Ag₂Se (No. 62); DFT-r2SCAN; isochoric heat capacity (50 K) 45.0 J/(mol K); isochoric heat capacity (100 K) 64.2 J/(mol K); isochoric heat capacity (200 K) 71.7 J/(mol K); isochoric heat capacity (298 K) 73.5 J/(mol K); isochoric heat capacity (600 K) 74.4 J/(mol K); isochoric heat capacity (1000 K) 74.7 J/(mol K); vs lab value: Ag2Se (α): heat capacity 20.2 cal/(mol K) (273 to 406 K)
Fe₆ZrGe₄(0001) surface (No. 166), 6.6 Å film; PBEsol+DMFT (remark: not the ground state); electronic heat capacity coefficient γ 357.1 mJ/(mol K²)
Ta2Co3Ru (P63/mmc); DFT-r2SCAN; energy above hull 74 meV/atom; cohesive energy 6.20 eV/atom; states at Fermi level 1.19 per eV per atom; unenhanced Sommerfeld coefficient 16.86 mJ/(mol K²); density 13.28 g/cm³; formation energy with spin-orbit coupling -0.143 eV/atom
Sr₂Ca₂Ga₃ (No. 12); DFT-r2SCAN; energy above hull 82 meV/atom; cohesive energy 2.71 eV/atom; states at Fermi level 0.59 per eV per atom; unenhanced Sommerfeld coefficient 9.73 mJ/(mol K²); density 3.59 g/cm³
YRhAl₁₁ (No. 12); DFT-r2SCAN; energy above hull 68 meV/atom; cohesive energy 4.08 eV/atom; states at Fermi level 0.39 per eV per atom; unenhanced Sommerfeld coefficient 12.0 mJ/(mol K²); density 3.75 g/cm³
Li₃Nb₃Mo₄B₂₀ (No. 44); r2SCAN, quasi-harmonic to first order, at constant pressure, with the electrons' part, if any; heat capacity at constant pressure at 300 K by r2SCAN 465 J/(mol K)
Y₅Te₈ (No. 12); r2SCAN+rVV10; energy above hull 82 meV/atom; cohesive energy 4.75 eV/atom; states at Fermi level 0.41 per eV per atom; unenhanced Sommerfeld coefficient 12.5 mJ/(mol K²); density 5.26 g/cm³; formation energy with spin-orbit coupling -1.542 eV/atom
Nb3GeC2 (P63/mmc); DFT-r2SCAN; energy above hull 33 meV/atom; cohesive energy 6.99 eV/atom; states at Fermi level 0.46 per eV per atom; unenhanced Sommerfeld coefficient 6.48 mJ/(mol K²); density 7.82 g/cm³
TiNbSe₄ (No. 10); r2SCAN+rVV10; energy above hull 28 meV/atom; cohesive energy 4.88 eV/atom; states at Fermi level 0.42 per eV per atom; unenhanced Sommerfeld coefficient 5.94 mJ/(mol K²); density 5.73 g/cm³
TiCu₂ (No. 191); DFT-PBEsol; lowest optical phonon at the zone centre (negative if imaginary) 84.30 cm⁻¹; mean linear thermal expansion coefficient at 300 K 11.49 10⁻⁶/K; thermal expansion coefficient across the c axis at 300 K 10.60 10⁻⁶/K; thermal expansion coefficient along the c axis at 300 K 13.27 10⁻⁶/K; mean Grüneisen parameter at 300 K 1.699; heat capacity at constant pressure at 300 K 72.45 J/(mol K)
RuVO5 (P2/c); a learned potential, harmonic, at constant volume, without any electrons' part, on a structure that the potential relaxed and DFT didn't; harmonic heat capacity at 298 K by a learned potential 124.6 J/(mol K)
TaCoIr (P63/mmc); DFT-r2SCAN; energy above hull 1 meV/atom; cohesive energy 7.04 eV/atom; states at Fermi level 0.58 per eV per atom; unenhanced Sommerfeld coefficient 4.11 mJ/(mol K²); density 17.21 g/cm³; formation energy with spin-orbit coupling -0.444 eV/atom